LaCuHg2 (Cmcm) | r2SCAN | unit cell volume: 376.8 Å³ | number of formula units Z: 4 | volume per atom: 23.55 Å³